First-principles data

GdNi2O4 in P21/c by r2SCAN+U (remark: the magnetic order is undecided) -> net magnetic moment 0.00 μB per formula unit
Mn2CoPd in P4/mmm by r2SCAN+rVV10 -> net magnetic moment 9.22 μB per formula unit
GeSe2 in P-3m1 by r2SCAN+rVV10 -> net magnetic moment 0.00 μB per formula unit
Mo₂SiS₆ in No. 35 by r2SCAN+rVV10 -> net magnetic moment 0.00 μB per formula unit